Calculated properties

With r2SCAN, we obtain for Pt5HfP (space group P4/mmm) a magnetic moment per formula unit of 0.00 μB.
With r²SCAN+U, we obtain for Mo2Y5LiO12 (space group Cm) a magnetic moment per formula unit of 0.00 μB.
With r²SCAN0, we obtain for MnCoCl2Br2 (space group C2/m) (remark: not the ground state) a magnetic moment per formula unit of 8.00 μB.
With rev-vdW-DF2, we obtain for MnSTe (space group P2/m) a magnetic moment per formula unit of 2.68 μB.
With r²SCAN+rVV10, we obtain for Mn6Mo2W (space group Fmmm) (remark: doubtful; another spin order may be lower) a magnetic moment per formula unit of 14.54 μB.
Calculations on tetragonal iron hemiboride with r2SCAN yield a magnetic moment per formula unit of 4.66 μB.
Calculations on CoAl2O4 (space group Fd-3m) with PBEsol (remark: not the ground state) yield a magnetic moment per formula unit of 3.00 μB.
Calculations on Pd3Lu3Ge2Si (space group P-62m) with PBE yield a magnetic moment per formula unit of 0.00 μB.
With r²SCAN+rVV10, we obtain for In2Bi2Se5 (space group P-3m1) a magnetic moment per formula unit of 0.00 μB.
Calculations on NbZr2Hf2C4N (space group C2/m) with r2SCAN yield a magnetic moment per formula unit of 0.00 μB.
With PBEsol, we obtain for IrZn7Cr (space group Imm2) (remark: another spin order may be lower) a magnetic moment per formula unit of 2.58 μB.
With r²SCAN+U, we obtain for Ni2NaO4 (space group R-3m) a magnetic moment per formula unit of 0.00 μB.
With r2SCAN, we obtain for Ru4Fe2La3 (space group P-1) a magnetic moment per formula unit of 0.00 μB.
Calculations on ZnCaH4 (space group Cmcm) with r2SCAN yield a magnetic moment per formula unit of 0.00 μB.
With r2SCAN, we obtain for W2TbLiO8 (space group C2) (remark: 4f moments left out) a magnetic moment per formula unit of 0.00 μB.
With PBEsol, we obtain for AlCoAg2 (space group Fm-3m) (remark: another spin order may be lower) a magnetic moment per formula unit of 1.35 μB.
Calculations on 1T-platinum ditelluride with rev-vdW-DF2 yield a magnetic moment per formula unit of 0.00 μB.
Calculations on CdKPO4 (space group P6_3) with r2SCAN yield a magnetic moment per formula unit of 0.00 μB.
Calculations on ReTl2Cl6 (space group Fm-3m) with r²SCAN+rVV10 yield a magnetic moment per formula unit of 0.00 μB.
Calculations on ZnAc2O4 (space group P4_2/ncm) with r2SCAN yield a magnetic moment per formula unit of 0.00 μB.
With r2SCAN, we obtain for Ni6MoW (space group P4/mmm) a magnetic moment per formula unit of 0.00 μB.
With r²SCAN+rVV10, we obtain for Y3La2Ge4 (space group P2_1/c) (remark: the magnetic order is undecided) a magnetic moment per formula unit of 0.32 μB.
Calculations on PbLi2I4 (space group I4/mmm) with r²SCAN+rVV10 yield a magnetic moment per formula unit of 0.00 μB.
Calculations on IrRhCr2 (space group I4/mmm) with r2SCAN yield a magnetic moment per formula unit of 0.00 μB.